First-principles data

When Si vacancy in MgCdSi2As4 [I-4] (site 2d at 0 0.5 0.75, in the growth that favours it most) is calculated with r2SCAN with HSE06 band edges (remark: further charges may be stable), the E_form at the VBM (q = +3) is 1.92 eV, the E_form at the VBM (q = +2) is 1.18 eV, the E_form at the VBM (q = +1) is 1.70 eV, the E_form at the VBM (q = 0) is 2.23 eV, the E_form at the VBM (q = -1) is 3.65 eV and the E_form at the VBM (q = -2) is 4.93 eV.
When monoclinic Mg3ZnO4 [Pm] is calculated with DFT-LDA (remark: doubtful: it includes the strain energy of another functional's geometry), the ZnO–MgO mixing energy (R3m endmembers as reference) is -6.381 meV/atom.
When Sc3PdGa2 [P4/mmm] is calculated with DFT-LDA, the N(E) within ~0.2 eV of EF is 0.483 states/eV per atom.
We ran r²SCAN on a neutral Cu vacancy in Ca2CuFeO3S [P4/nmm] (Cu-rich) and found that its defect formation energy (no ionic relaxation) is 0.24 eV.
We ran r2SCAN+U on a neutral oxygen vacancy in monoclinic MnH2CPO6 [C2/m] (Wyckoff position 8j (0.21, 0.39, 0.49), O-rich limit) and found that its ΔM_net is 0.0 μ_B.
We ran r²SCAN on Si on Ga's site next to interstitial H in wurtzite GaN [P63mc] and found that its binding energy Eb (Si_Ga• + H_i• -> (Si_Ga–H_i)••, energy cost of separating the pair) is -0.36 eV and its binding energy Eb (Si_Ga• + H_i′ -> (Si_Ga–H_i)×, energy cost of separating the pair) is 0.64 eV.
We ran r2SCAN+rVV10 on monoclinic C19H13Br2N3O2 [C2/c] and found that its zz component of the O electric-field-gradient tensor in its principal axis system is -15.4 ×10²¹ V/m², its EFG asymmetry parameter η at the O site is 0.21, its O quadrupolar coupling magnitude is 9.53 MHz, its position of the highest-frequency peak in the oxygen NQR spectrum is 2.83 MHz, its zz component of the Br electric-field-gradient tensor in its principal axis system is 73.0 ×10²¹ V/m² and its EFG asymmetry parameter η at the Br site is 0.08.
When the (010) surface of Al2SiO4F2 [Pnma] (ending in F over AlO) is calculated with r²SCAN, the computed Eg,surf is 6.54 eV.
We ran r2SCAN+U on PbMnIrO6 [P-31c] and found that its avg. Bader charge (Pb) is 1.62 e, its avg. Bader charge (Mn) is 2.00 e, its avg. Bader charge (Ir) is 2.22 e and its avg. Bader charge (O) is -0.97 e.
When rhombohedral GdAlH6 [R-3m] is calculated with r2SCAN shifted to the HSE06 gap, the refractive index extrapolated to infinite wavelength is 2.40, the ε_inf is 5.74, the real part of the complex refractive index at 589 nm is 2.54, the Δn(λ → ∞) is 0.005, the refractive-index anisotropy at 589 nm is 0.008 and the Abbe value is 12.
We ran r2SCAN+rVV10 on nickel(111)/MnP-type platinum silicide (011) and found that its interfacial separation is 1.62 angstrom.
When tetragonal Zn3BeSe4 [P-4m2] is calculated with r2SCAN+rVV10, the atomic volume is 21 Å³ per atom.
We ran r²SCAN on SrBi2O4 [I41] and found that its zz component of the Sr electric-field-gradient tensor in its principal axis system is 11.9 ×10²¹ V/m², its EFG asymmetry parameter η at the Sr site is 0.16, its Sr quadrupolar coupling magnitude is 87.9 MHz, its position of the highest-frequency peak in the strontium NQR spectrum is 14.6 MHz, its zz component of the Bi electric-field-gradient tensor in its principal axis system is -57.6 ×10²¹ V/m² and its EFG asymmetry parameter η at the Bi site is 0.16.
When tetragonal Y5CuAu4 [P4/mmm] is calculated with r²SCAN, the Drude plasma energy ħΩ_p is 4.97 eV, the vF,rms is 6.44 ×10⁵ m/s, the product of resistivity and mean free path is 13.4 ×10⁻¹⁶ Ω m², the lowest plasma frequency ωp is 4.38 eV, the largest principal plasma frequency is 5.24 eV and the resistivity scaling figure of merit ρλ for the best axis is 11.7 ×10⁻¹⁶ Ω m².
When rhombohedral BaMg2Zn [R3m] is calculated with r²SCAN, the mean Ba Bader volume is 36.1 Å³, the mean Mg Bader volume is 18.5 Å³ and the mean Zn Bader volume is 52.2 Å³.
When trigonal Rb2ZrF6 [P-3m1] is calculated with r²SCAN, the electron DOS mass mde is 6.3 m_0, the NC (300 K) is 4e+20 per cm³, the energy difference between the first and second conduction bands is 0.04 eV, the hole eff. mass is 14 m_0, the mdh* is 29 m_0 and the hole effective density of states (Nv) at 300 K is 4e+21 per cm³.